Simulation summary

| compound | symmetry | system | functional | remark | result |
|---|---|---|---|---|---|
| monoclinic CCa2Os2Si2 | C2/m | - | SCAN+rVV10 | - | electronic density of states near the Fermi level (within about 0.4 eV) 0.338 states/eV per atom |
| monoclinic Al2La2Se | C2/m | - | HSE | - | electronic density of states near the Fermi level (within about 0.4 eV) 0.313 states/eV per atom |
| FeSi-type AlPt | - | - | r2SCAN+D3(BJ)-ATM | - | electronic density of states near the Fermi level (within about 0.4 eV) 0.224 states/eV per atom |
| orthorhombic NbPt | Pnma | on the lattice of NbCo | HISS | - | electronic density of states near the Fermi level (within about 0.4 eV) 0.411 states/eV per atom |
| orthorhombic Ag2Au2In3Sn5 | Fmm2 | - | HISS | - | electronic density of states near the Fermi level (within about 0.4 eV) 0.312 states/eV per atom; AuAgIn4–AuAgSn4 mixing energy (P4/mmm endmembers as reference) -9.787 meV atom⁻¹ |
| tetragonal GeRh4TiZn2 | P4/mmm | point defect Pb_Ge, 1 in 4 | r²SCAN | - | electronic density of states near the Fermi level (within about 0.4 eV) 0.338 states/eV per atom |
| hexagonal Co6Ge6Li | P6/mmm | - | HSE | - | electronic density of states near the Fermi level (within about 0.4 eV) 0.299 states/eV per atom |
| hexagonal Al2Ni3Sr | P6/mmm | point defect Zn_Al, 1 in 12 | vdW-DF-cx | - | electronic density of states near the Fermi level (within about 0.4 eV) 0.462 states/eV per atom |
| phi-Al10Mn3 | - | - | N12 | - | electronic density of states near the Fermi level (within about 0.4 eV) 0.545 states/eV per atom; spin polarization ratio near the Fermi energy 7.42 %; maximum local spin moment 1.017 μB |
| trigonal Cu3FeN6Si6 | P-31m | - | r²SCAN | - | electronic density of states near the Fermi level (within about 0.4 eV) 0.710 states/eV per atom |
| delafossite CoO2Pt | - | point defect Ga_Pt, 1 in 7 | DFT-LDA | doubtful | electronic density of states near the Fermi level (within about 0.4 eV) 0.284 states/eV per atom |
| rhombohedral CaGa6Li3Ru2 | R3m | - | GGA-PBEsol | - | electronic density of states near the Fermi level (within about 0.4 eV) 0.425 states/eV per atom; Hill shear modulus 49.60 GPa; modulus of elasticity (Hill average) 124.7 GPa; highest Γ-point phonon frequency of the simulation cell 400.1 cm^-1; Ca2RuGa3–Li2RuGa3 mixing energy (R-3m endmembers as reference) 2.871 meV atom⁻¹; νH 0.257 |